DFT results

compound  space group  case  theory  remark  result
AgTeO$_{3}$  R3  -  r2SCANh  -  magnetization M 0.00 Bohr magnetons per atom
NaCaP3O9  P-1  -  HSE  -  computed smallest direct band-gap energy E$_{g}$,dir 7.60 eV; computed E$_{g}$^SOC 7.53 eV
WK$_{2}$Cl$_{6}$  C2/m  -  r2SCAN+U+rVV10  without LO-TO splitting  highest Γ-point phonon frequency 349 1/cm
SrPdAuAs2  P4/nmm  -  r²SCAN  -  bulk modulus K 89 GPa
Al$_{3}$BN$_{2}$P$_{2}$  P$\bar{4}$m2  biaxially strained by +2.4% in the (001) plane, cell otherwise fixed  HISS  -  computed lowest direct bandgap 1.753 eV; energy relative to the unstrained structure 16.78 meV atom⁻¹; ⟨σ$_{∥}$⟩ (tension positive) 8.431 GPa
rhombohedral LiIBr2  R-3m, rhombohedral  -  r²SCAN  -  computed energy band gap 0.98 eV
Co$_{2}$HfMg  P4/mmm  -  r²SCAN  -  intraband plasma frequency 3.68 eV; square root of the mean-square Fermi velocity 5.19 ×10⁵ m/s; ρ$_{0}$ × λ 19.3 ×10⁻¹⁶ Ω m²; lowest plasma frequency ω$_{p}$ 2.48 eV; maximum plasma frequency 4.15 eV; resistivity–mean free path product along the best axis 15.3 ×10⁻¹⁶ Ω m²
Ni$_{2}$Co  Immm  -  r²SCAN  -  magnetization M 1.07 Bohr magnetons per atom
orthorhombic MgSiN$_{2}$(010) on top of rhombohedral GaF$_{3}$(01$\bar{1}$2)  -  -  r2SCAN+rVV10  -  work of separation 2.11 J m-2; minimum distance across the interface d$_{min}$ 1.73 Å; dipole potential step across the interface -2.60 eV
LiCuIn2Te4  I-4  -  HSE  -  magnetization M 0.00 Bohr magnetons per atom
Rb2YIO6  R-3m  -  r²SCAN  -  mean net atomic charge of Rb from Bader analysis 0.87 e; mean net atomic charge of Y from Bader analysis 2.24 e; mean net atomic charge of I from Bader analysis 3.64 e; mean net atomic charge of O from Bader analysis -1.27 e
Mg$_{2}$SrP$_{2}$  P$\bar{3}$m1  electrons in the conduction band  HSE06 + spin-orbit coupling  -  maximum S²σ/τ at room temperature 16 ×10¹⁰ W/(m K² s); maximum S²σ/τ at 600 K 41 ×10¹⁰ W/(m K² s); maximum S²σ/τ at 900 K 68 ×10¹⁰ W/(m K² s)
(100) NbYAsO surface  P4/nmm  film 3.9 angstroms in thickness  r²SCAN  -  average nearest-neighbor distance 2.423 Å; geometric slab thickness excluding atomic radii 3.322 Å; shortest nearest-neighbor distance 2.202 Å
Pbcn W2C(101) on P-1 Fe3Al2Si3(001)  -  -  r2SCAN+rVV10  this method failed a lab check: work of separation  work of separation 4.71 J m-2
hexagonal BN(0001) on top of single-layer HfSe$_{2}$  -  -  r2SCAN+rVV10  an idealized interface; this method failed its lab check  inverse interface capacitance 1/C$_{i}$ (ions relaxed) 8.0 m²/F; excess equivalent oxide thickness Δt$_{eq}$ with ions relaxed in the field 2.8 Å
Ti$_{2}$Hf  P6/mmm  -  r²SCAN  -  bulk modulus K 105 GPa